First-principles data

With DFT-r2SCAN, we obtain for Co9Fe65Hf20Si6 glass (remark: a learned potential made the glass) a mass density of 9.60 g/cm³. With r2SCAN+rVV10, we obtain for Zn2ZrS4 (P4122) a ρ of 4.16 g/cm³, an E_hull (compound itself excluded from the hull) of 119 meV per atom and a cohesive energy E_c of 4.30 eV/atom. Calculations on LaPt6Ga4 (P-6m2) with DFT-r2SCAN yield a ρ of 14.32 g/cm³, an E_hull (compound itself excluded from the hull) of -6 meV per atom, a cohesive energy E_c of 5.36 eV/atom and a total DOS at the Fermi energy of 0.46 per eV per atom. With r2SCAN+rVV10, we obtain for Hf0.7Al0.25Si0.05OxNy glass (N/(N+O) = 0.5) (remark: a learned potential made the glass) a mass density of 8.28 g/cm³. With DFT-PBEsol, we obtain for Ni4CoCu3O8 (R-3m) a ρ of 6.320 g/cm³, a nearest-neighbor distance averaged over all atoms of 1.804 angstrom, a lattice parameter a of 5.768 angstrom, a c of 16.75 angstrom and a mean Ni-site bond distance (CN = 2) of 1.759 angstrom. Calculations on Th5In3B (P63/mcm) with DFT-PBEsol yield a ρ of 10.34 g/cm³, an E_hull (compound itself excluded from the hull) of 49 meV per atom and a total DOS at the Fermi energy of 0.92 per eV per atom. Calculations on ZnAl2GeSe6 (P1) with r2SCAN+rVV10 yield a ρ of 4.49 g/cm³, an E_hull (compound itself excluded from the hull) of 10 meV per atom and a cohesive energy E_c of 3.71 eV/atom. Calculations on NbMn3 (R-3m) with DFT-r2SCAN yield a ρ of 7.38 g/cm³. With r2SCAN+rVV10, we obtain for hexagonal GaP a ρ of 4.16 g/cm³, an E_hull (compound itself excluded from the hull) of 10 meV per atom and a cohesive energy E_c of 3.79 eV/atom. When GaP (F-43m) is measured, the cohesive energy is 3.591 eV per atom (298 K). When GaP (cubic -43m, F-43m) is measured, the density is 4130 kg/m³. Calculations on Fe2PdAl2B2 (Cmmm) with DFT-r2SCAN yield a ρ of 6.60 g/cm³, an E_hull (compound itself excluded from the hull) of 31 meV per atom, a cohesive energy E_c of 5.18 eV/atom and a total DOS at the Fermi energy of 0.27 per eV per atom. With DFT-r2SCAN, we obtain for ScPo (R-3m) a ρ of 7.53 g/cm³, an E_hull (compound itself excluded from the hull) of 42 meV per atom, a cohesive energy E_c of 4.04 eV/atom and a total DOS at the Fermi energy of 0.83 per eV per atom. Calculations on Mg6ZnSi (Pm-3) with DFT-r2SCAN yield a ρ of 2.526 g/cm³, a nearest-neighbor distance averaged over all atoms of 2.777 angstrom, a lattice parameter a of 5.399 angstrom and a mean Si-site bond distance (CN = 12) of 3.019 angstrom. With DFT-PBEsol, we obtain for Ta3TiMn8W4 (Pm-3m) a ρ of 13.75 g/cm³, a nearest-neighbor distance averaged over all atoms of 2.575 angstrom, a lattice parameter a of 5.974 angstrom and a mean W-site bond distance (CN = 8) of 2.587 angstrom. Calculations on Th3Pt4Sb4 (P-43m) with DFT-r2SCAN yield a ρ of 10.62 g/cm³, an E_hull (compound itself excluded from the hull) of 207 meV per atom and a cohesive energy E_c of 5.59 eV/atom. With SCAN, we obtain for Sc3Os4Sn (Im-3m) a ρ of 13.01 g/cm³ and a total DOS at the Fermi energy of 0.83 per eV per atom. Calculations on Al2Ti8N7 (R-3m) with DFT-r2SCAN yield a ρ of 4.84 g/cm³, an E_hull (compound itself excluded from the hull) of 43 meV per atom, a cohesive energy E_c of 6.27 eV/atom and a total DOS at the Fermi energy of 0.40 per eV per atom. With DFT-r2SCAN, we obtain for LaMgNiN3 (Cm) a ρ of 5.02 g/cm³, an E_hull (compound itself excluded from the hull) of 235 meV per atom, a cohesive energy E_c of 4.66 eV/atom and a total DOS at the Fermi energy of 0.18 per eV per atom. Calculations on NaBa3In (Cmcm) with r2SCAN+rVV10 yield a ρ of 3.98 g/cm³, an E_hull (compound itself excluded from the hull) of 48 meV per atom, a cohesive energy E_c of 2.33 eV/atom and a total DOS at the Fermi energy of 0.72 per eV per atom. Calculations on Hf0.59Ta0.31Sc0.1O2.105 glass with r2SCAN+rVV10 (remark: a learned potential made the glass) yield a mass density of 8.521 g/cm³, an elastic modulus of 132.341 GPa, a ⟨CN_cation⟩ of 6.227, a mean bond distance of 2.074 angstrom and a formation energy per atom of -3.499 eV/atom. Calculations on Nb4Co3NiSn4H (Cm) (no spin) with DFT-r2SCAN yield a ρ of 8.46 g/cm³ and a cohesive energy E_c of 4.76 eV/atom. With DFT-r2SCAN, we obtain for ScHfN2 (R-3m) a ρ of 9.11 g/cm³, an E_hull (compound itself excluded from the hull) of -4 meV per atom, a cohesive energy E_c of 7.13 eV/atom and a total DOS at the Fermi energy of 0.22 per eV per atom. Calculations on Ge25Se24Si26Te25 glass with r2SCAN+rVV10 (remark: a learned potential made the glass) yield a mass density of 4.337 g/cm³, an elastic modulus of 30.165 GPa, an average coordination number of 2.997, a mean bond distance of 2.471 angstrom and a formation energy per atom of -0.059 eV/atom. Calculations on Nd2ScSi2 (P4/mbm) with DFT-r2SCAN yield a ρ of 5.35 g/cm³, an E_hull (compound itself excluded from the hull) of -10 meV per atom and a total DOS at the Fermi energy of 0.59 per eV per atom. With DFT-r2SCAN, we obtain for NiPd3Hg2Al3 (I4mm) a ρ of 10.28 g/cm³, an E_hull (compound itself excluded from the hull) of 41 meV per atom, a cohesive energy E_c of 3.78 eV/atom and a total DOS at the Fermi energy of 0.34 per eV per atom.